Simulation summary

HSE06+D3 predicts that Hf3S8Zr (space group C2/m, #12) has a conventional cell volume (24 atoms) of 560.0 Å³ and a volume per atom of 23.33 Å³.

HSE06 gives Bi3SbTe6 (space group P2_1/m, #11) a cell volume V (20 atoms) of 730.0 Å³.